First-principles data

At the MACE-MPA-0 (machine-learned potential) level, monoclinic Cd2MnNbO6 (C2) (remark: not the ground state) shows a cell volume V of 248.1 Å³ and a number of atoms in the cell of 20.